At the PET-MAD-S 1.6 (machine-learned potential) level, B2 MgAg shows a cell volume (Z = 1) of 35.94 Å³ and a volume per atom of 17.97 Å³. At the PET-OMat-S (machine-learned potential) level, Zr3Ge3N8 (space group R3) shows a cell volume (hexagonal axes, 42 atoms) of 579.8 Å³.